crystal, symmetry, case, theory, remark, result
MnSbSe4, P2/m, -, r²SCAN+rVV10, -, average on-site harmonic force constant for manganese 148 N/m; average on-site harmonic force constant for antimony 141 N/m; average on-site harmonic force constant for selenium 91 N/m
Tm6ReO12, R-3, -, r2SCAN, 4f levels left out, formation energy relative to the convex hull 0.0 meV/atom; ρ 9.52 g/cm³; net magnetic moment excluding 4f moments 1 μB per formula unit; formation energy per atom including spin-orbit coupling -3.556 eV atom⁻¹
BiInS3, Pnma, vanadium atom occupying an indium lattice site, r²SCAN+rVV10 with HSE06 band edges, -, (2+/+) level relative to the valence band maximum 0.66 eV; (2+/+) level's depth below the conduction band minimum 1.51 eV; (+/0) level relative to the valence band maximum 0.80 eV; donor ionization energy (+/0) 1.37 eV; acceptor ionization energy (0/-) 1.64 eV; (0/-) level's depth below the conduction band minimum 0.53 eV
Pd3PtCu, P21/m, -, r2SCAN, -, μ_Pt 0.41 μ_B; μ_Cu 0.05 μ_B
La3Rh2Ge4, C2/m, -, r2SCAN, -, G 33.3 GPa; Young's modulus (Y) 88.5 GPa; ν 0.33; ρ 7.36 g/cm³; bulk modulus B 83.1 GPa; universal anisotropy index A^U 0.49
NiAu2Te2, Ibam, -, r2SCAN, -, calculated Eg (with SOC) 0.00 eV
Sc2Zr5O13, R3, -, r2SCAN, without LO-TO splitting, highest-frequency Γ mode without LO–TO splitting 753 1/cm
Sr2Pd4InGa3, P-4m2, -, r2SCAN, -, imaginary part of the interband dielectric function at 0.5 eV 92; imaginary part of the interband dielectric function at 0.75 eV 56; imaginary part of the interband dielectric function at 1 eV 34; imaginary part of the interband dielectric function at 1.25 eV 24; imaginary part of the interband dielectric function at 1.5 eV 20; imaginary part of the interband dielectric function at 2 eV 8.8
MgAl2S4, R-3m, -, r²SCAN+rVV10, -, interlayer sliding barrier 1.57 meV/Å^2; energy barrier for interlayer sliding at the more resistant gap if two exist 1.57 meV/Å^2
SrHf7O15, P-1, -, r2SCAN, -, formation energy relative to the convex hull 73 meV/atom; cohesive energy per atom 7.56 eV atom⁻¹; ρ 9.47 g/cm³; formation energy per atom including spin-orbit coupling -3.691 eV atom⁻¹
RhCu2, Fd-3m, -, PBEsol, -, heat of formation 0.14 eV atom⁻¹
Zr2FeCo, P4/mmm, -, r²SCAN with spin–orbit coupling, -, orbital magnetic moment of cobalt with spins along c 0.049 μ_B; m_orb(Co) for M ∥ a 0.050 μ_B